Calculated properties

Sc2S3 (P-1), Mg on Sc's site, site 2i at 0.33 0.75 0.75; hybrid DFT (HSE06); transition level above valence band (0/-1) 0.02 eV; transition level below conduction band (0/-1) 2.21 eV
BaH3NaPd (P6_3/mmc), electron carriers; r2SCAN + spin-orbit coupling; highest power factor over relaxation time (300 K) 34 ×10¹⁰ W/(m K² s); highest power factor over relaxation time (600 K) 82 ×10¹⁰ W/(m K² s); highest power factor over relaxation time (900 K) 110 ×10¹⁰ W/(m K² s)
AgBaTe2 (P4/nmm); r2SCAN+rVV10; states at Fermi level with spin-orbit coupling 0.12 per eV per atom
Pd9Au2Sb (P4/mmm); DFT (r2SCAN); mean Bader basin volume (Pd) 15.3 Å³; mean Bader basin volume (Au) 17.4 Å³; mean Bader basin volume (Sb) 16.4 Å³